Calculated properties

Li<sub>10</sub>Si<sub>2</sub>As in P-6m2 / DFT (PBE) / total spin moment: 0.00 μB/formula unit
InK<sub>2</sub>Sb in Pbcm / r2SCAN meta-GGA / total magnetic moment: 0.00 μB per formula unit
pyrite-type copper diselenide / r2SCAN meta-GGA / net moment per formula unit: 0.00 μB
VMn<sub>2</sub>Ge in Fm-3m / r2SCAN meta-GGA / magnetic moment per formula unit: 4.93 μB
Ni<sub>5</sub>Rh<sub>4</sub>Co<sub>2</sub> in P-1 / DFT (PBEsol) (remark: doubtful; another spin order may be lower) / total magnetic moment: 7.59 μB per formula unit
Al<sub>3</sub>Co<sub>2</sub>Mn in P-3m1 / r2SCAN meta-GGA / net magnetic moment per formula unit: 4.61 μB
TiCe<sub>3</sub>P<sub>5</sub> in P6<sub>3</sub>/mcm / DFT (PBE) / total magnetic moment: 1.51 μB/formula unit
ZrSBr in Pmmn / rev-vdW-DF2 / total magnetic moment per formula unit: 0.00 μB
Na<sub>2</sub>SiO<sub>3</sub> (sodium metasilicate) in Cmc2<sub>1</sub> / HSE06+D3 / total spin moment: 0.00 μB per formula unit
AuBiO<sub>2</sub> in Cmcm / r²SCANh / net magnetic moment per formula unit: 0.00 μB
ZnNi<sub>12</sub>O<sub>16</sub>H<sub>10</sub>F<sub>4</sub> in C2/m / r²SCAN+U / magnetic moment per formula unit: 0.00 μB
Sn<sub>7</sub>AgPd<sub>6</sub>Mg<sub>6</sub>Li<sub>7</sub> in R3 / r²SCAN+rVV10 / net moment per formula unit: 0.00 μB